Simulation summary

* famatinite-type In0.75Ga0.25As, +3% [001] uniaxial strain: BEEF-vdW strain energy per atom 3.913 meV atom⁻¹, σ_uniaxial (tensile > 0) 1.517 GPa
* AlIn5P4Sb2 in P3m1, uniaxial ε_[1-100] = +1.5%, ε⊥ = 0: GAM strain energy per atom 1.421 meV atom⁻¹, σ_uniaxial (tensile > 0) 1.155 GPa
* iridium indium boride Ir2InB in Cmcm, +1% [010] uniaxial strain: r²SCAN strain energy per atom 1.112 meV atom⁻¹, σ_uniaxial (tensile > 0) 2.613 GPa
* ordered Sn0.5Si0.125Ge0.375 in R3m, -0.75% [0001] uniaxial strain: MACE-MPA-0 (machine-learned potential) strain energy per atom 0.331 meV atom⁻¹, σ_uniaxial (tensile > 0) -0.498 GPa